First-principles data

1. Tm2ReC2 (Pnma): DFT (r2SCAN) real part ε_1 of the complex permittivity for 633 nm light 6.4, imaginary dielectric function ε_2(633 nm) 14
2. Zr3Rh2Pd (Cmmm): DFT (r2SCAN) real part ε_1 of the complex permittivity for 633 nm light -6.0, imaginary dielectric function ε_2(633 nm) 10